Calculations on a Mn_Mg center in tilasite (CaMg(AsO4)F) (at the allowed chemical potentials that minimize its formation energy) with r2SCAN with HSE06 band edges yield a defect formation energy at mid-gap of 0.31 eV. With r2SCAN with HSE06 band edges, we obtain for V on Tb's site in TbSF in P4/nmm (in the growth that favours it most) a defect formation energy at mid-gap of 1.63 eV. With r2SCAN with HSE06 band edges, we obtain for a Cl_O center in Y2(CO3)3 in I2_13, #199 (12b (0.48 0 0.25), allowed μ_i giving the lowest defect E_form) (remark: further charges may be stable) a defect formation energy at mid-gap of 1.94 eV. With r2SCAN with HSE06 band edges, we obtain for an O_i center in Al4SiO8 in C2/m, #12 (at the allowed chemical potentials that minimize its formation energy) a defect formation energy at mid-gap of 1.71 eV. With r2SCAN with HSE06 band edges, we obtain for Sr vacancy in Sr4Hf3SnO12 in P-1 (site 2i at 0.5 0.03 0.25, in the growth that favours it most) (remark: further charges may be stable) a defect formation energy at mid-gap of 0.09 eV. Calculations on Si on Al's site in InAlO3 in P63/mmc (in the growth that favours it most) with r2SCAN with HSE06 band edges yield a defect formation energy at mid-gap of 0.07 eV. With r2SCAN with HSE06 band edges, we obtain for a Si_B center in Mg2B2O5 in P-1, #2 (Wyckoff position 2i (0.2, 0.68, 0.36), at the chemical potential limit that most favours the defect) a defect formation energy at mid-gap of 1.25 eV. With r2SCAN with HSE06 band edges, we obtain for a F_O center in calcium vanadium oxide Ca2V2O7 in C2/m, #12 (Wyckoff position 4i (0.39, 0, 0.71), at the chemical potential limit that most favours the defect) (remark: further charges may be stable) a defect formation energy at mid-gap of 0.18 eV.